Formula	Symmetry	Method	Orbital moments (spins along c, Sc) [μB]	Orbital moments (spins along c, Co) [μB]	Orbital moments (spins along a, Sc) [μB]	Orbital moments (spins along a, Co) [μB]
tetragonal CoSc₂	I4/mmm	r²SCAN + spin-orbit coupling	-0.004	0.042	-0.003	0.045